Simulation summary

[r²SCAN + spin-orbit coupling] Ga2SrTe4 (I422) (remark: The undoped crystal's own electrons and holes change the coefficient by 10 μV/K or more up to 10¹⁸ per cm³ at 600 K and up to 10¹⁹ at 900 K, and the second set's often at heavier doping and lower temperature too. Those values, of which some even have their sign reversed, hang on the gap, and on giving electrons and holes the same relaxation time. r2SCAN usually makes a gap too narrow. HSE06 gives these bands a gap of 0.71 eV): undoped Seebeck coefficient with scattering by density of states (300 K) = -592 μV/K, undoped Seebeck coefficient with scattering by density of states (600 K) = -357 μV/K, undoped Seebeck coefficient with scattering by density of states (900 K) = -262 μV/K
[HSE06 + spin-orbit coupling] Ag2MgGeSe4 (I-4): undoped Seebeck coefficient with scattering by density of states (900 K) = -847 μV/K
[r²SCAN + spin-orbit coupling] AsSeS (P21) (remark: The undoped crystal's own electrons and holes change the coefficient by 10 μV/K or more up to 10¹⁸ per cm³ at 900 K, and the second set's often at heavier doping and lower temperature too. Those values hang on the gap, and on giving electrons and holes the same relaxation time. r2SCAN usually makes a gap too narrow. HSE06 gives these bands a gap of 1.90 eV): undoped Seebeck coefficient with scattering by density of states (900 K) = 145 μV/K
[HSE06 + spin-orbit coupling] BeLiP (P4/nmm): undoped Seebeck coefficient with scattering by density of states (900 K) = -811 μV/K
[r²SCAN + spin-orbit coupling] Ca5Sb3F (I4/mcm) (remark: The undoped crystal's own electrons and holes change the coefficient by 10 μV/K or more up to 10¹⁹ per cm³ at 900 K, and the second set's often at heavier doping and lower temperature too. Those values hang on the gap, and on giving electrons and holes the same relaxation time. r2SCAN usually makes a gap too narrow. HSE06 gives these bands a gap of 0.81 eV): undoped Seebeck coefficient with scattering by density of states (600 K) = 483 μV/K, undoped Seebeck coefficient with scattering by density of states (900 K) = 320 μV/K
[r²SCAN + spin-orbit coupling] AgGeSiP3 (Cm) (remark: The undoped crystal's own electrons and holes change the coefficient by 10 μV/K or more up to 10²⁰ per cm³ at 300 K, up to 10²⁰ at 600 K and up to 10²⁰ at 900 K, and the second set's often at heavier doping and lower temperature too. Those values, of which some even have their sign reversed, hang on the overlap, and on giving electrons and holes the same relaxation time. r2SCAN can close a real gap. HSE06 gives these bands a gap of 0.31 eV): undoped Seebeck coefficient with scattering by density of states (300 K) = -27 μV/K, undoped Seebeck coefficient with scattering by density of states (600 K) = -14 μV/K, undoped Seebeck coefficient with scattering by density of states (900 K) = -7 μV/K
[HSE06 + spin-orbit coupling] perovskite barium zirconium sulfide: undoped Seebeck coefficient with scattering by density of states (900 K) = -927 μV/K
[HSE06 + spin-orbit coupling] monoclinic cobalt diarsenide: undoped Seebeck coefficient with scattering by density of states (300 K) = 221 μV/K, undoped Seebeck coefficient with scattering by density of states (600 K) = 183 μV/K, undoped Seebeck coefficient with scattering by density of states (900 K) = 136 μV/K
[r²SCAN + spin-orbit coupling] beta-mercury sulfide (remark: The undoped crystal's own electrons and holes change the coefficient by 10 μV/K or more up to 10¹⁹ per cm³ at 300 K, up to 10²⁰ at 600 K and up to 10²⁰ at 900 K, and the second set's often at heavier doping and lower temperature too. Those values, of which some even have their sign reversed, hang on the gap, and on giving electrons and holes the same relaxation time. r2SCAN usually makes a gap too narrow. HSE06 gives these bands a gap of 0.37 eV): undoped Seebeck coefficient with scattering by density of states (300 K) = -98 μV/K, undoped Seebeck coefficient with scattering by density of states (600 K) = -61 μV/K, undoped Seebeck coefficient with scattering by density of states (900 K) = -48 μV/K
[r²SCAN + spin-orbit coupling] Ta2ZnN4 (Fd-3m) (remark: The undoped crystal's own electrons and holes change the coefficient by 10 μV/K or more up to 10¹⁸ per cm³ at 600 K and up to 10¹⁹ at 900 K, and the second set's often at heavier doping and lower temperature too. Those values, of which some even have their sign reversed, hang on the gap, and on giving electrons and holes the same relaxation time. r2SCAN usually makes a gap too narrow. HSE06 gives these bands a gap of 1.10 eV): undoped Seebeck coefficient with scattering by density of states (300 K) = -737 μV/K, undoped Seebeck coefficient with scattering by density of states (600 K) = -451 μV/K, undoped Seebeck coefficient with scattering by density of states (900 K) = -329 μV/K
[HSE06 + spin-orbit coupling] Bi2RuNiZr2 (I-42d): undoped Seebeck coefficient with scattering by density of states (600 K) = 13 μV/K, undoped Seebeck coefficient with scattering by density of states (900 K) = -89 μV/K
[r²SCAN + spin-orbit coupling] Ag2MgSnTe4 (I-42m) (remark: The undoped crystal's own electrons and holes change the coefficient by 10 μV/K or more up to 10¹⁹ per cm³ at 600 K and up to 10¹⁹ at 900 K, and the second set's often at heavier doping and lower temperature too. Those values, of which some even have their sign reversed, hang on the gap, and on giving electrons and holes the same relaxation time. r2SCAN usually makes a gap too narrow. HSE06 gives these bands a gap of 0.64 eV): undoped Seebeck coefficient with scattering by density of states (300 K) = -417 μV/K, undoped Seebeck coefficient with scattering by density of states (600 K) = -215 μV/K, undoped Seebeck coefficient with scattering by density of states (900 K) = -145 μV/K
[r²SCAN + spin-orbit coupling] tritin tetroxide (Pbam) (remark: The undoped crystal's own electrons and holes change the coefficient by 10 μV/K or more up to 10¹⁸ per cm³ at 900 K, and the second set's often at heavier doping and lower temperature too. Those values hang on the gap, and on giving electrons and holes the same relaxation time. r2SCAN usually makes a gap too narrow. HSE06 gives these bands a gap of 1.77 eV): undoped Seebeck coefficient with scattering by density of states (900 K) = -174 μV/K
[r²SCAN + spin-orbit coupling] Zn4OS3 (P-43m): undoped Seebeck coefficient with scattering by density of states (900 K) = -828 μV/K
[HSE06 + spin-orbit coupling] Cd2BaLi2Ge2 (R-3m): undoped Seebeck coefficient with scattering by density of states (300 K) = -23 μV/K, undoped Seebeck coefficient with scattering by density of states (900 K) = -16 μV/K
[r²SCAN + spin-orbit coupling] CuP10 (P-1) (remark: The undoped crystal's own electrons and holes change the coefficient by 10 μV/K or more up to 10¹⁸ per cm³ at 900 K, and the second set's often at heavier doping and lower temperature too. Those values hang on the gap, and on giving electrons and holes the same relaxation time. r2SCAN usually makes a gap too narrow. HSE06 gives these bands a gap of 1.67 eV): undoped Seebeck coefficient with scattering by density of states (600 K) = -580 μV/K, undoped Seebeck coefficient with scattering by density of states (900 K) = -288 μV/K
[r²SCAN + spin-orbit coupling] IrSi3P3 (P21): undoped Seebeck coefficient with scattering by density of states (900 K) = -628 μV/K
[r²SCAN + spin-orbit coupling] lithium monosilicide (I41/a) (remark: The undoped crystal's own electrons and holes change the coefficient by 10 μV/K or more up to 10¹⁹ per cm³ at 300 K, up to 10²⁰ at 600 K and up to 10²⁰ at 900 K, and the second set's often at heavier doping and lower temperature too. Those values, of which some even have their sign reversed, hang on the gap, and on giving electrons and holes the same relaxation time. r2SCAN usually makes a gap too narrow. HSE06 gives these bands a gap of 0.23 eV): undoped Seebeck coefficient with scattering by density of states (300 K) = 54 μV/K, undoped Seebeck coefficient with scattering by density of states (600 K) = 22 μV/K, undoped Seebeck coefficient with scattering by density of states (900 K) = 16 μV/K
[r²SCAN + spin-orbit coupling] Zn5Se4S (R3m): undoped Seebeck coefficient with scattering by density of states (900 K) = -997 μV/K
[HSE06 + spin-orbit coupling] Na2AuSb (Cmcm): undoped Seebeck coefficient with scattering by density of states (300 K) = -442 μV/K, undoped Seebeck coefficient with scattering by density of states (600 K) = -373 μV/K, undoped Seebeck coefficient with scattering by density of states (900 K) = -291 μV/K
[HSE06 + spin-orbit coupling] MgCaSrP2 (Cmc21): undoped Seebeck coefficient with scattering by density of states (900 K) = -689 μV/K
[HSE06 + spin-orbit coupling] tantalum tetratelluride (P4/mcc): undoped Seebeck coefficient with scattering by density of states (300 K) = 5 μV/K, undoped Seebeck coefficient with scattering by density of states (600 K) = 6 μV/K, undoped Seebeck coefficient with scattering by density of states (900 K) = 7 μV/K
[r²SCAN + spin-orbit coupling] AlAuAg2F6 (C2/m): undoped Seebeck coefficient with scattering by density of states (900 K) = -991 μV/K
[HSE06] Ir3TbB2 (P6/mmm): undoped Seebeck coefficient with scattering by density of states (300 K) = -7 μV/K, undoped Seebeck coefficient with scattering by density of states (600 K) = -12 μV/K, undoped Seebeck coefficient with scattering by density of states (900 K) = -15 μV/K
[HSE06 + spin-orbit coupling] GaCaSrGeN (P21/m): undoped Seebeck coefficient with scattering by density of states (300 K) = 791 μV/K, undoped Seebeck coefficient with scattering by density of states (600 K) = 415 μV/K, undoped Seebeck coefficient with scattering by density of states (900 K) = 294 μV/K
[r²SCAN + spin-orbit coupling] AgGaGeSe4 (I-4): undoped Seebeck coefficient with scattering by density of states (900 K) = -858 μV/K
[r²SCAN + spin-orbit coupling] Pd4Ti2HfAs4 (Pm) (remark: The undoped crystal's own electrons and holes change the coefficient by 10 μV/K or more up to 10²⁰ per cm³ at 300 K, up to 10²¹ at 600 K and up to 10²¹ at 900 K, and the second set's often at heavier doping and lower temperature too. Those values, of which some even have their sign reversed, hang on the overlap, and on giving electrons and holes the same relaxation time. r2SCAN can close a real gap. HSE06 gives these bands no gap): undoped Seebeck coefficient with scattering by density of states (300 K) = 27 μV/K, undoped Seebeck coefficient with scattering by density of states (600 K) = 39 μV/K, undoped Seebeck coefficient with scattering by density of states (900 K) = 48 μV/K
[r²SCAN + spin-orbit coupling] Ga3AsS3 (Cm): undoped Seebeck coefficient with scattering by density of states (900 K) = -651 μV/K
[HSE06 + spin-orbit coupling] Zn2SrAs2 (P-3m1): undoped Seebeck coefficient with scattering by density of states (600 K) = -120 μV/K, undoped Seebeck coefficient with scattering by density of states (900 K) = -114 μV/K
[HSE06 + spin-orbit coupling] tungsten digermanide (Pnma): undoped Seebeck coefficient with scattering by density of states (300 K) = -13 μV/K, undoped Seebeck coefficient with scattering by density of states (600 K) = -24 μV/K, undoped Seebeck coefficient with scattering by density of states (900 K) = -33 μV/K
[r²SCAN + spin-orbit coupling] Ge7Si25 (P1) (remark: The undoped crystal's own electrons and holes change the coefficient by 10 μV/K or more up to 10¹⁸ per cm³ at 600 K and up to 10¹⁹ at 900 K, and the second set's often at heavier doping and lower temperature too. Those values hang on the gap, and on giving electrons and holes the same relaxation time. r2SCAN usually makes a gap too narrow. HSE06 gives these bands a gap of 1.03 eV): undoped Seebeck coefficient with scattering by density of states (600 K) = 217 μV/K, undoped Seebeck coefficient with scattering by density of states (900 K) = 122 μV/K
[r²SCAN + spin-orbit coupling] Ga2AuAgTe4 (I-4) (remark: The undoped crystal's own electrons and holes change the coefficient by 10 μV/K or more up to 10¹⁸ per cm³ at 300 K, up to 10¹⁹ at 600 K and up to 10¹⁹ at 900 K, and the second set's often at heavier doping and lower temperature too. Those values, of which some even have their sign reversed, hang on the gap, and on giving electrons and holes the same relaxation time. r2SCAN usually makes a gap too narrow. HSE06 gives these bands a gap of 0.58 eV): undoped Seebeck coefficient with scattering by density of states (300 K) = -245 μV/K, undoped Seebeck coefficient with scattering by density of states (600 K) = -123 μV/K, undoped Seebeck coefficient with scattering by density of states (900 K) = -86 μV/K